Computed values

Calculations on KRuO3 (R-3) with r²SCAN+rVV10 yield a unit cell volume (hexagonal axes) of 429.9 Å³, a number of formula units Z of 6 and a volume per atom of 14.33 Å³.
With PET-OMAD-S (machine-learned potential), we obtain for TiSiC (I-4m2) a unit cell volume of 137.5 Å³ and a number of formula units Z of 4.
Calculations on diphosphorus trioxide (P2O3) (Pccn, orthorhombic) with PET-OMAD-S+D3(BJ) (machine-learned potential) (remark: doubtful: it relaxed to a cell whose proportions differ from the given one's by over 8%) yield a unit cell volume (Z = 4) of 259.0 Å³.
With PET-MAD-S 1.6 (machine-learned potential), we obtain for Al4AsSbBi2 (P2/m) a unit cell volume of 187.1 Å³ and a number of atoms in the cell of 8.
With r²SCAN+rVV10, we obtain for spinel CdIn2Se4 (Fd-3m) a unit cell volume of 1476 Å³ and a number of atoms in the cell of 56.
With DFT (PBEsol), we obtain for A15 trichromium silicide a unit cell volume of 88.96 Å³ and a number of atoms in the cell of 8.
With r2SCAN meta-GGA, we obtain for ordered Hf0.8Zr0.2Ir (P4/mmm, tetragonal) a unit cell volume (10 atoms) of 173.1 Å³ and a volume per atom of 17.31 Å³.
With DFT (PBEsol), we obtain for Hf2CoCuSn2 (P3m1, trigonal) a unit cell volume (6 atoms) of 106.7 Å³ and a volume per atom of 17.79 Å³.
Calculations on AuP5O13 (Cc) with r²SCAN+rVV10 yield a unit cell volume (Z = 8) of 1946 Å³.
With r2SCAN meta-GGA, we obtain for Ba2ZrO4 (Pbam) a unit cell volume (14 atoms) of 237.9 Å³.
With r2SCAN meta-GGA, we obtain for Cs2KSc9Hf6N18 (P-31m, trigonal) a unit cell volume of 470.9 Å³ and a number of atoms in the cell of 36.
Calculations on Hf2ZrGeO8 (R3m, rhombohedral) with DFT (PBE) yield a unit cell volume (hexagonal axes, 36 atoms) of 380.6 Å³ and a volume per atom of 10.57 Å³.
Calculations on Ba2U3O11 (Cm, monoclinic) with r²SCAN+U yield a unit cell volume of 544.6 Å³ and a number of atoms in the cell of 32.
Calculations on molybdenum monoxide (MoO) (P-1, triclinic) with r2SCAN meta-GGA yield a unit cell volume of 968.8 Å³ and a number of formula units Z of 40.
Calculations on MgNiAg4Si2S8 (Amm2, orthorhombic) with r2SCAN meta-GGA yield a unit cell volume (32 atoms) of 665.4 Å³.
With r2SCAN meta-GGA, we obtain for CrZrCN (R3m, rhombohedral) (remark: not the ground state) a unit cell volume (hexagonal axes, Z = 3) of 130.9 Å³ and a volume per atom of 10.91 Å³.
Calculations on ZnGeSe (P3m1) with HSE06 hybrid DFT yield a unit cell volume of 59.37 Å³ and a number of atoms in the cell of 3.
With DFT (PBEsol), we obtain for PbZnF4 (Cmc2_1, orthorhombic) a unit cell volume (Z = 4) of 334.2 Å³ and a volume per atom of 13.93 Å³.
Calculations on InAl3P2Bi2 (Cmm2, orthorhombic) with r2SCAN meta-GGA yield a unit cell volume of 432.9 Å³ and a number of atoms in the cell of 16.
With r²SCAN+rVV10, we obtain for Ga2GeSiSe2 (R3m, rhombohedral) a unit cell volume (hexagonal axes) of 848.2 Å³, a number of formula units Z of 6 and a volume per atom of 23.56 Å³.
With r2SCAN meta-GGA, we obtain for Rb2Zn2W3O12 (R3) a unit cell volume (hexagonal axes, Z = 3) of 954.2 Å³ and a volume per atom of 16.74 Å³.
Calculations on RbCaCO3F (P-6m2, hexagonal) with SevenNet-0 (machine-learned potential) yield a unit cell volume (7 atoms) of 109.6 Å³.
Calculations on Sr2Cu2Hg (R-3m) with DFT (PBEsol) yield a unit cell volume (hexagonal axes) of 397.8 Å³, a number of formula units Z of 3 and a volume per atom of 26.52 Å³.
With PET-MAD-S 1.6+D3(BJ) (machine-learned potential), we obtain for ordered Sn0.75Ge0.25Se2 (P-3m1, trigonal) a unit cell volume (12 atoms) of 303.3 Å³.
Calculations on orthorhombic TlO4Cl with DFT (PBEsol) yield a unit cell volume (Z = 4) of 399.9 Å³.
Calculations on Ga4SbAs3 (P-43m) with PET-OMat-S (machine-learned potential) yield a unit cell volume of 202.8 Å³ and a number of formula units Z of 1.
With HSE06 hybrid DFT, we obtain for Cs2LuScTe4 (R-3m, rhombohedral) a unit cell volume (hexagonal axes, Z = 3) of 894.4 Å³.
Calculations on La2Zn3Hg3Si2 (C2, monoclinic) with r²SCAN+SOC yield a unit cell volume of 417.4 Å³, a number of formula units Z of 2 and a volume per atom of 20.87 Å³.
With PBE+D3(BJ), we obtain for RuPd4AlI2 (I4/mmm) a unit cell volume of 314.2 Å³ and a number of atoms in the cell of 16.
With SevenNet-0 (machine-learned potential), we obtain for B2Al2NP3 (P3m1, trigonal) a unit cell volume of 108.6 Å³, a number of formula units Z of 1 and a volume per atom of 13.57 Å³.
Calculations on Ca4PVS8 (C2/m) with DFT (PBE) yield a unit cell volume of 604.8 Å³ and a number of atoms in the cell of 28.
With BEEF-vdW, we obtain for PtAsS (Pmn2_1, orthorhombic) a unit cell volume of 115.7 Å³ and a number of atoms in the cell of 6.